Computed values

Within PBEsol, Hf2MgC (space group No. 166) is found to have a volume of the conventional unit cell (hexagonal axes) of 211.9 Å³ and a number of atoms in the cell of 12.
SrAg2Si2 (space group I4/mmm) was studied in r2SCAN, where its volume of the conventional unit cell (Z = 2) equals 202.1 Å³.
Within PBE, Al2Rh2Np (space group No. 139) is found to have a volume of the conventional unit cell of 179.2 Å³, a number of formula units Z of 2 and a volume per atom of 17.92 Å³.
BiSb3Se3Te3 (space group R3m) was studied in LDA, where its volume of the conventional unit cell (hexagonal axes) equals 865.7 Å³, its number of formula units Z equals 3 and its volume per atom equals 28.86 Å³.
Within PBE, Sr2Ge (space group No. 225) is found to have a volume of the conventional unit cell (12 atoms) of 453.6 Å³.
NaCl-type YSb was studied in LAK, where its volume of the conventional unit cell equals 250.5 Å³ and its number of formula units Z equals 4.
Within r2SCAN, BiW3Se6 (space group P-6m2) is found to have a volume of the conventional unit cell (10 atoms) of 238.0 Å³ and a volume per atom of 23.80 Å³.
NbTa2K3O9 (space group No. 164) was studied in SevenNet-l3i5 (machine-learned potential), where its volume of the conventional unit cell (Z = 1) equals 197.7 Å³ and its volume per atom equals 13.18 Å³.
Within r2SCAN, Dy2Hg3Sn3 (space group Pmmm) is found to have a volume of the conventional unit cell (8 atoms) of 193.7 Å³.
Within EAM (force field), AgTi2Zr3 (space group No. 123) is found to have a volume of the conventional unit cell (6 atoms) of 122.0 Å³ and a volume per atom of 20.33 Å³.
TiWS2Te2 (space group No. 187) was studied in optB88-vdW, where its volume of the conventional unit cell (6 atoms) equals 136.4 Å³ and its volume per atom equals 22.74 Å³.
Within HSE06, CuRuNb (space group No. 194) is found to have a volume of the conventional unit cell of 84.90 Å³ and a number of atoms in the cell of 6.
CrMn2F6 (space group No. 14) was studied in r2SCAN+U, where its volume of the conventional unit cell equals 234.5 Å³ and its number of atoms in the cell equals 18.
AlCo3W2 (space group No. 65) was studied in r2SCAN (remark: doubtful: a missing or small moment may come from starting with too little spin, or none), where its volume of the conventional unit cell (12 atoms) equals 148.3 Å³ and its volume per atom equals 12.36 Å³.
Within PBEsol, NbZrC2 (space group No. 166) is found to have a volume of the conventional unit cell (hexagonal axes) of 141.3 Å³ and a number of atoms in the cell of 12.
Within r2SCAN+SOC, GaHf2C (space group No. 160) is found to have a volume of the conventional unit cell (hexagonal axes) of 194.6 Å³, a number of formula units Z of 3 and a volume per atom of 16.22 Å³.
Bi12TiO20 (space group I23) was studied in LDA, where its volume of the conventional unit cell (66 atoms) equals 1004 Å³.
Within r2SCAN, CdPdLi4 (space group No. 63) is found to have a volume of the conventional unit cell of 378.2 Å³, a number of formula units Z of 4 and a volume per atom of 15.76 Å³.
Ba2Pb4O2H2S5 (space group No. 5) was studied in vdW-DF3-opt2, where its volume of the conventional unit cell (30 atoms) equals 684.0 Å³ and its volume per atom equals 22.80 Å³.
Within r2SCAN, Ni2PrGe2 (space group No. 139) is found to have a volume of the conventional unit cell (10 atoms) of 168.9 Å³.
AlGa2As3 (space group No. 44) was studied in PET-OMAD-S+D3(BJ) (machine-learned potential), where its volume of the conventional unit cell equals 265.3 Å³ and its number of atoms in the cell equals 12.
Within PBEsol, InNaAs (space group No. 12) is found to have a volume of the conventional unit cell of 294.9 Å³ and a number of atoms in the cell of 12.
Within HSE06+D3, Mg2Li2S3 (space group No. 166) is found to have a volume of the conventional unit cell (hexagonal axes, 21 atoms) of 324.9 Å³.
rhombohedral BiFeO3 (space group R3c) was studied in SevenNet-l3i5 (machine-learned potential), where its volume of the conventional unit cell (hexagonal axes) equals 388.0 Å³ and its number of formula units Z equals 6.